Calculated properties

Free holes in Rb₂C₆O₄Br₂·2H₂O in P2₁/c, #14 was studied in HSE06 with spin–orbit coupling, where its Seebeck coefficient at 600 K (doping 1e+18 per cm³) equals 765 μV/K, its Seebeck coefficient at 600 K (doping 1e+19 per cm³) equals 567 μV/K, its Seebeck coefficient at 600 K (doping 1e+20 per cm³) equals 368 μV/K and its Seebeck coefficient at 600 K (doping 1e+21 per cm³) equals 161 μV/K.

Electrons in Rb2TiBr6 in Fm-3m was studied in r2SCAN with spin–orbit coupling (remark: The undoped crystal's own electrons and holes change the coefficient by 10 μV/K or more up to 10¹⁸ per cm³ at 900 K, and the second set's often at heavier doping and lower temperature too. Those values hang on the gap, and on giving electrons and holes the same relaxation time. r2SCAN usually makes a gap too narrow. HSE06 gives these bands a gap of 2.51 eV), where its Seebeck coefficient at 600 K (doping 1e+18 per cm³) equals -791 μV/K, its Seebeck coefficient at 600 K (doping 1e+19 per cm³) equals -593 μV/K, its Seebeck coefficient at 600 K (doping 1e+20 per cm³) equals -394 μV/K and its Seebeck coefficient at 600 K (doping 1e+21 per cm³) equals -196 μV/K.

N-type conduction in cubic Y₂O₃ was studied in HSE06 with spin–orbit coupling, where its Seebeck coefficient at 600 K (doping 1e+18 per cm³) equals -502 μV/K, its Seebeck coefficient at 600 K (doping 1e+19 per cm³) equals -306 μV/K, its Seebeck coefficient at 600 K (doping 1e+20 per cm³) equals -131 μV/K and its Seebeck coefficient at 600 K (doping 1e+21 per cm³) equals -28 μV/K.

N-type conduction in YBiTeO₆ in P3̄1c, #163 was studied in r2SCAN with spin–orbit coupling, where its Seebeck coefficient at 600 K (doping 1e+18 per cm³) equals -632 μV/K, its Seebeck coefficient at 600 K (doping 1e+19 per cm³) equals -436 μV/K, its Seebeck coefficient at 600 K (doping 1e+20 per cm³) equals -259 μV/K and its Seebeck coefficient at 600 K (doping 1e+21 per cm³) equals -114 μV/K.

N-type conduction in Cd₂TeS in P4̄m2, #115 was studied in HSE06 with spin–orbit coupling, where its Seebeck coefficient at 600 K (doping 1e+18 per cm³) equals -328 μV/K, its Seebeck coefficient at 600 K (doping 1e+19 per cm³) equals -150 μV/K and its Seebeck coefficient at 600 K (doping 1e+20 per cm³) equals -48 μV/K.

N-type conduction in CaBi₂O₄ in Imma, #74 was studied in HSE06 with spin–orbit coupling, where its Seebeck coefficient at 600 K (doping 1e+18 per cm³) equals -653 μV/K, its Seebeck coefficient at 600 K (doping 1e+19 per cm³) equals -455 μV/K, its Seebeck coefficient at 600 K (doping 1e+20 per cm³) equals -263 μV/K and its Seebeck coefficient at 600 K (doping 1e+21 per cm³) equals -98 μV/K.

N-type conduction in Hf₇TiO₁₆ in P1, #1 was studied in HSE06 with spin–orbit coupling (remark: The electrons are so heavy that they may hop rather than move in bands, which the calculation assumes), where its Seebeck coefficient at 600 K (doping 1e+18 per cm³) equals -818 μV/K, its Seebeck coefficient at 600 K (doping 1e+19 per cm³) equals -620 μV/K, its Seebeck coefficient at 600 K (doping 1e+20 per cm³) equals -421 μV/K and its Seebeck coefficient at 600 K (doping 1e+21 per cm³) equals -220 μV/K.

Holes in KB3H8 in P21/m was studied in r2SCAN with spin–orbit coupling, where its Seebeck coefficient at 600 K (doping 1e+18 per cm³) equals 764 μV/K, its Seebeck coefficient at 600 K (doping 1e+19 per cm³) equals 565 μV/K, its Seebeck coefficient at 600 K (doping 1e+20 per cm³) equals 370 μV/K and its Seebeck coefficient at 600 K (doping 1e+21 per cm³) equals 191 μV/K.

N-type conduction in ferroelectric CsH₂PO₄ was studied in HSE06 with spin–orbit coupling, where its Seebeck coefficient at 600 K (doping 1e+18 per cm³) equals -487 μV/K, its Seebeck coefficient at 600 K (doping 1e+19 per cm³) equals -291 μV/K and its Seebeck coefficient at 600 K (doping 1e+20 per cm³) equals -119 μV/K.

N-type conduction in Li₂Sn(OH)₆·2H₂O in P2₁/c, #14 was studied in r2SCAN with spin–orbit coupling, where its Seebeck coefficient at 600 K (doping 1e+18 per cm³) equals -499 μV/K, its Seebeck coefficient at 600 K (doping 1e+19 per cm³) equals -304 μV/K and its Seebeck coefficient at 600 K (doping 1e+20 per cm³) equals -130 μV/K.

Within r2SCAN with spin–orbit coupling, n-type conduction in AgCu₂PSe₄ in I4̄2m, #121 (remark: The undoped crystal's own electrons and holes change the coefficient by 10 μV/K or more up to 10¹⁹ per cm³ at 900 K, and the second set's often at heavier doping and lower temperature too. Those values hang on the gap, and on giving electrons and holes the same relaxation time. r2SCAN usually makes a gap too narrow. HSE06 gives these bands a gap of 1.22 eV) is found to have a Seebeck coefficient at 600 K (doping 1e+18 per cm³) of -324 μV/K, a Seebeck coefficient at 600 K (doping 1e+19 per cm³) of -174 μV/K, a Seebeck coefficient at 600 K (doping 1e+20 per cm³) of -124 μV/K and a Seebeck coefficient at 600 K (doping 1e+21 per cm³) of -75 μV/K.

Within r2SCAN with spin–orbit coupling, holes in ZnC4O4·2H2O in C2/c (remark: The holes are so heavy that they may hop rather than move in bands, which the calculation assumes) is found to have a Seebeck coefficient at 600 K (doping 1e+18 per cm³) of 808 μV/K, a Seebeck coefficient at 600 K (doping 1e+19 per cm³) of 610 μV/K, a Seebeck coefficient at 600 K (doping 1e+20 per cm³) of 412 μV/K and a Seebeck coefficient at 600 K (doping 1e+21 per cm³) of 214 μV/K.

Free holes in Ag₂MgSnS₄ in I4̄, #82 was studied in r2SCAN with spin–orbit coupling (remark: The undoped crystal's own electrons and holes change the coefficient by 10 μV/K or more up to 10¹⁸ per cm³ at 900 K, and the second set's often at heavier doping and lower temperature too. Those values hang on the gap, and on giving electrons and holes the same relaxation time. r2SCAN usually makes a gap too narrow. HSE06 gives these bands a gap of 1.94 eV), where its Seebeck coefficient at 600 K (doping 1e+18 per cm³) equals 703 μV/K, its Seebeck coefficient at 600 K (doping 1e+19 per cm³) equals 506 μV/K, its Seebeck coefficient at 600 K (doping 1e+20 per cm³) equals 314 μV/K and its Seebeck coefficient at 600 K (doping 1e+21 per cm³) equals 151 μV/K.

Within HSE06 with spin–orbit coupling, free holes in Sr₂AuSb in Fm3̄m, #225 is found to have a Seebeck coefficient at 600 K (doping 1e+18 per cm³) of 553 μV/K, a Seebeck coefficient at 600 K (doping 1e+19 per cm³) of 363 μV/K, a Seebeck coefficient at 600 K (doping 1e+20 per cm³) of 186 μV/K and a Seebeck coefficient at 600 K (doping 1e+21 per cm³) of 80 μV/K.

Within HSE06 with spin–orbit coupling, n-type conduction in Mg₅TeSe₄ in I4̄m2, #119 is found to have a Seebeck coefficient at 600 K (doping 1e+18 per cm³) of -387 μV/K, a Seebeck coefficient at 600 K (doping 1e+19 per cm³) of -198 μV/K and a Seebeck coefficient at 600 K (doping 1e+20 per cm³) of -61 μV/K.

Within r2SCAN with spin–orbit coupling, n-type conduction in YScW₂N₆ in C2/c, #15 is found to have a Seebeck coefficient at 600 K (doping 1e+18 per cm³) of -671 μV/K, a Seebeck coefficient at 600 K (doping 1e+19 per cm³) of -473 μV/K, a Seebeck coefficient at 600 K (doping 1e+20 per cm³) of -277 μV/K and a Seebeck coefficient at 600 K (doping 1e+21 per cm³) of -105 μV/K.

Within HSE06 with spin–orbit coupling, electrons in Bi3O3(AsO4) in R3m is found to have a Seebeck coefficient at 600 K (doping 1e+18 per cm³) of -693 μV/K, a Seebeck coefficient at 600 K (doping 1e+19 per cm³) of -495 μV/K, a Seebeck coefficient at 600 K (doping 1e+20 per cm³) of -298 μV/K and a Seebeck coefficient at 600 K (doping 1e+21 per cm³) of -110 μV/K.

N-type conduction in Ag₅InF₈ in C2/m, #12 was studied in HSE06 with spin–orbit coupling, where its Seebeck coefficient at 600 K (doping 1e+18 per cm³) equals -492 μV/K, its Seebeck coefficient at 600 K (doping 1e+19 per cm³) equals -296 μV/K and its Seebeck coefficient at 600 K (doping 1e+20 per cm³) equals -123 μV/K.

Within HSE06 with spin–orbit coupling, electrons in IrN2 in P21/c is found to have a Seebeck coefficient at 600 K (doping 1e+18 per cm³) of -747 μV/K, a Seebeck coefficient at 600 K (doping 1e+19 per cm³) of -549 μV/K, a Seebeck coefficient at 600 K (doping 1e+20 per cm³) of -352 μV/K and a Seebeck coefficient at 600 K (doping 1e+21 per cm³) of -169 μV/K.

Free holes in InOBr in Pmmn, #59 was studied in HSE06 with spin–orbit coupling, where its Seebeck coefficient at 600 K (doping 1e+18 per cm³) equals 704 μV/K, its Seebeck coefficient at 600 K (doping 1e+19 per cm³) equals 506 μV/K, its Seebeck coefficient at 600 K (doping 1e+20 per cm³) equals 313 μV/K and its Seebeck coefficient at 600 K (doping 1e+21 per cm³) equals 150 μV/K.

Electrons in LiOH·H2O in C2/m was studied in HSE06 with spin–orbit coupling, where its Seebeck coefficient at 600 K (doping 1e+18 per cm³) equals -509 μV/K, its Seebeck coefficient at 600 K (doping 1e+19 per cm³) equals -313 μV/K and its Seebeck coefficient at 600 K (doping 1e+20 per cm³) equals -135 μV/K.

N-type conduction in C₈H₄K₂O₄ in P2₁/c, #14 was studied in r2SCAN with spin–orbit coupling (remark: The electrons are so heavy that they may hop rather than move in bands, which the calculation assumes), where its Seebeck coefficient at 600 K (doping 1e+18 per cm³) equals -740 μV/K, its Seebeck coefficient at 600 K (doping 1e+19 per cm³) equals -541 μV/K, its Seebeck coefficient at 600 K (doping 1e+20 per cm³) equals -343 μV/K and its Seebeck coefficient at 600 K (doping 1e+21 per cm³) equals -144 μV/K.

N-type conduction in SrZrGeO₅ in C2/c, #15 was studied in HSE06 with spin–orbit coupling, where its Seebeck coefficient at 600 K (doping 1e+18 per cm³) equals -500 μV/K, its Seebeck coefficient at 600 K (doping 1e+19 per cm³) equals -305 μV/K and its Seebeck coefficient at 600 K (doping 1e+20 per cm³) equals -130 μV/K.

Free holes in BaGeTeO₆ in P312, #149 was studied in HSE06 with spin–orbit coupling, where its Seebeck coefficient at 600 K (doping 1e+18 per cm³) equals 835 μV/K, its Seebeck coefficient at 600 K (doping 1e+19 per cm³) equals 637 μV/K, its Seebeck coefficient at 600 K (doping 1e+20 per cm³) equals 439 μV/K and its Seebeck coefficient at 600 K (doping 1e+21 per cm³) equals 241 μV/K.

Within r2SCAN with spin–orbit coupling, n-type conduction in HfSn₂F₈ in C2/m, #12 is found to have a Seebeck coefficient at 600 K (doping 1e+18 per cm³) of -713 μV/K, a Seebeck coefficient at 600 K (doping 1e+19 per cm³) of -515 μV/K, a Seebeck coefficient at 600 K (doping 1e+20 per cm³) of -317 μV/K and a Seebeck coefficient at 600 K (doping 1e+21 per cm³) of -123 μV/K.

Electrons in Ca2ZrTiGe2O10 in P-1 was studied in r2SCAN with spin–orbit coupling, where its Seebeck coefficient at 600 K (doping 1e+18 per cm³) equals -755 μV/K, its Seebeck coefficient at 600 K (doping 1e+19 per cm³) equals -557 μV/K, its Seebeck coefficient at 600 K (doping 1e+20 per cm³) equals -358 μV/K and its Seebeck coefficient at 600 K (doping 1e+21 per cm³) equals -155 μV/K.

Free holes in defect chalcopyrite CdGa₂Se₄ in I4̄, #82 was studied in HSE06 with spin–orbit coupling, where its Seebeck coefficient at 600 K (doping 1e+18 per cm³) equals 642 μV/K, its Seebeck coefficient at 600 K (doping 1e+19 per cm³) equals 446 μV/K, its Seebeck coefficient at 600 K (doping 1e+20 per cm³) equals 262 μV/K and its Seebeck coefficient at 600 K (doping 1e+21 per cm³) equals 114 μV/K.

N-type conduction in Ag₂CdSiTe₂Se₂ in Fmm2, #42 was studied in HSE06 with spin–orbit coupling, where its Seebeck coefficient at 600 K (doping 1e+18 per cm³) equals -330 μV/K, its Seebeck coefficient at 600 K (doping 1e+19 per cm³) equals -154 μV/K and its Seebeck coefficient at 600 K (doping 1e+20 per cm³) equals -74 μV/K.

Within r2SCAN with spin–orbit coupling, n-type conduction in Cu₃PSe₃S in Cm, #8 (remark: The undoped crystal's own electrons and holes change the coefficient by 10 μV/K or more up to 10¹⁸ per cm³ at 600 K and up to 10¹⁹ at 900 K, and the second set's often at heavier doping and lower temperature too. Those values hang on the gap, and on giving electrons and holes the same relaxation time. r2SCAN usually makes a gap too narrow. HSE06 gives these bands a gap of 1.10 eV) is found to have a Seebeck coefficient at 600 K (doping 1e+18 per cm³) of -244 μV/K, a Seebeck coefficient at 600 K (doping 1e+19 per cm³) of -325 μV/K, a Seebeck coefficient at 600 K (doping 1e+20 per cm³) of -170 μV/K and a Seebeck coefficient at 600 K (doping 1e+21 per cm³) of -79 μV/K.

Within r2SCAN with spin–orbit coupling, holes in La2Zn6Ge3 in P-62m (remark: The undoped crystal's own electrons and holes change the coefficient by 10 μV/K or more up to 10²⁰ per cm³ at 300 K, up to 10²⁰ at 600 K and up to 10²¹ at 900 K, and the second set's often at heavier doping and lower temperature too. Those values, of which some even have their sign reversed, hang on the overlap, and on giving electrons and holes the same relaxation time. r2SCAN can close a real gap. HSE06 gives these bands no gap) is found to have a Seebeck coefficient at 600 K (doping 1e+18 per cm³) of -39 μV/K, a Seebeck coefficient at 600 K (doping 1e+19 per cm³) of -38 μV/K, a Seebeck coefficient at 600 K (doping 1e+20 per cm³) of -29 μV/K and a Seebeck coefficient at 600 K (doping 1e+21 per cm³) of 60 μV/K.

Within r2SCAN with spin–orbit coupling, free holes in HfZrO₄ in P4/nbm, #125 is found to have a Seebeck coefficient at 600 K (doping 1e+18 per cm³) of 892 μV/K, a Seebeck coefficient at 600 K (doping 1e+19 per cm³) of 693 μV/K, a Seebeck coefficient at 600 K (doping 1e+20 per cm³) of 495 μV/K and a Seebeck coefficient at 600 K (doping 1e+21 per cm³) of 298 μV/K.

Within HSE06 with spin–orbit coupling, n-type conduction in KTiPSe₅ in C2/m, #12 is found to have a Seebeck coefficient at 600 K (doping 1e+18 per cm³) of -670 μV/K, a Seebeck coefficient at 600 K (doping 1e+19 per cm³) of -472 μV/K, a Seebeck coefficient at 600 K (doping 1e+20 per cm³) of -273 μV/K and a Seebeck coefficient at 600 K (doping 1e+21 per cm³) of -69 μV/K.